Computed values

r2SCAN+rVV10 run on CsNpSe2F (P21/m) finished: hole mass (along b) = 1.3 m_e, hole mass (at 9° from a) = 12 m_e, hole mass (at 9° from the normal to the ab plane) = 28 m_e
r2SCAN+rVV10 run on monoclinic C₁₅H₁₂Cl₂N₂O₃ (Cc, no. 9) finished: hole mass (along b) = 9.3 m_e, hole mass (at 11° from [101]) = 24 m_e, hole mass (at 9° from [10−1]) = 43 m_e
r2SCAN+U run on triclinic SrMnNpO₅ (P1̄, no. 2) finished: hole mass (at 8° from a) = 2.1 m_e, hole mass (at 19° from [011]) = 2.7 m_e, hole mass (at 9° from [01−1]) = 18 m_e
r2SCAN+rVV10 run on KDyMgBr6 (P-31c) finished: hole mass (in the ab plane) = 8.2 m_e, hole mass (along c) = 2.3 m_e
DFT-r2SCAN run on rhombohedral AlIrF₆ (R3̄, no. 148) finished: hole mass (in the ab plane) = 30 m_e, hole mass (along c) = 14 m_e
r2SCAN+U+rVV10 run on monoclinic Mn₂ZrF₈·6H₂O (C2/c, no. 15) finished: hole mass (at 2° from c) = 15 m_e
r2SCAN+rVV10 run on triclinic TlAuH₂F₈ (P1̄, no. 2) finished: hole mass (at 9° from a) = 0.81 m_e, hole mass (at 7° from b) = 4.1 m_e
r2SCAN+U run on tetragonal CaAcMo₂O₈ (I4̄, no. 82) finished: hole mass (in the ab plane) = 4.0 m_e, hole mass (along c) = 40 m_e